At the MACE-MPA-0+D3(BJ) (machine-learned potential) level, Bi$_3$PRh$_4$S$_4$ [R3, No. 146] shows a volume of the unit cell (hexagonal axes, Z = 3) of 660.3 Å³.

According to DFT (r2SCAN), Mo2Zn3Ga [P4132] has a cell volume V (Z = 4) of 332.2 Å³.

According to DFT (r2SCAN), NiPd$_5$In$_2$ intermetallic [I4mm, No. 107] has a cell volume of 247.7 Å³ and a number of atoms in the cell of 16.

At the DFT (PBE) level, AsGa$_3$Sb$_2$ [P3m1, No. 156] shows a volume of the unit cell (6 atoms) of 167.8 Å³.

At the DFT (PBE) level, BaCa2Ti3O9 [Cmmm] shows a cell volume V (Z = 2) of 364.8 Å³ and a volume per atom of 12.16 Å³.

At the SevenNet-0 (machine-learned potential) level, Ca$_2$NbSnO$_6$ (calcium niobium tin oxide) [P4/mmm, No. 123] shows a unit-cell volume of 135.0 Å³ and a number of formula units Z of 1.

At the DFT (r2SCAN) level, Ba$_2$Sr$_3$In$_4$ intermetallic [P$\bar{3}$m1, No. 164] shows a volume of the conventional unit cell of 343.6 Å³, a number of atoms in the cell of 9 and a volume per atom of 38.18 Å³.

At the DFT (r2SCAN) level, B4 magnesium oxide shows a unit-cell volume (4 atoms) of 46.93 Å³.